Calculated properties

Calculations on HgZn4Se3Te2 (space group R3m) with GGA-PBEsol yield a volume of the unit cell (hexagonal axes) of 772.3 Å³ and a number of formula units Z of 3.